1. cubic indium monotelluride [Fm-3m, No. 225]: PBE unit cell volume 248.6 Å³, number of formula units Z 4
2. rhombohedral Ag3 Li1 S3 Se1 Ti1 [R3m, No. 160]: PBEsol+U unit cell volume (hexagonal axes) 618.7 Å³, number of formula units Z 3
3. orthorhombic Al3 Ni3 Ru1 Ti1 [Amm2, No. 38]: r²SCAN unit cell volume 201.0 Å³, number of formula units Z 2
4. monoclinic Cs3 Ni1 O3 [P2₁/c, No. 14]: r²SCAN+U unit cell volume 1323 Å³, number of formula units Z 8
5. Al2SbAs [P-4m2]: rSCAN unit cell volume 104.3 Å³, number of atoms in the cell 4, volume per atom 26.06 Å³
6. zinc-blende GaSb [F-43m]: HSE06 unit cell volume (Z = 4) 231.0 Å³
7. orthorhombic As2 Ga3 In1 P2 [Amm2, No. 38]: optB88-vdW unit cell volume 383.6 Å³, number of formula units Z 2, volume per atom 23.98 Å³
8. monoclinic I6 In1 Lu1 [C2, No. 5]: r²SCAN+rVV10 unit cell volume (16 atoms) 642.4 Å³
9. hexagonal Be1 Ge1 Li1 [P-6m2, No. 187]: r²SCAN unit cell volume 120.3 Å³, number of formula units Z 3
10. rutile ruthenium(IV) oxide: PBEsol unit cell volume 61.72 Å³, number of atoms in the cell 6, volume per atom 10.29 Å³
11. orthorhombic B2 Nb1 Sc1 [Pmn2₁, No. 31]: PBE unit cell volume (Z = 2) 97.69 Å³
12. orthorhombic In1 N5 Sc2 Y2 [Immm, No. 71]: HSE06 unit cell volume (Z = 2) 257.6 Å³
13. orthorhombic Au2 In4 Nd1 [Pnma, No. 62]: r²SCAN unit cell volume 645.7 Å³, number of atoms in the cell 28
14. tetragonal As1 La1 Pd2 Sb1 [P4/nmm, No. 129]: r²SCAN unit cell volume 213.5 Å³, number of formula units Z 2, volume per atom 21.35 Å³
15. monoclinic calcium neptunate [C2/m, No. 12]: r²SCAN+U unit cell volume 153.0 Å³, number of formula units Z 2, volume per atom 12.75 Å³
16. Rb2KInH6 [Fm-3m]: r²SCAN unit cell volume (Z = 4) 724.0 Å³